## CoTa2B2 (space group No. 127), (3 0 1) slab
DFT-r2SCAN results
surface energy σ: 3.34 J m-2

## AlAu (space group No. 62), (2 1 0) slab
DFT-r2SCAN results
surface energy σ: 1.09 J m-2

## TiSc3O6 (space group No. 148), (11-20) slab
DFT-r2SCAN results
surface energy σ: 1.34 J m-2

## Ga3FeMn4 (space group No. 162), (10-10) slab
DFT-r2SCAN results
surface energy σ: 1.53 J m-2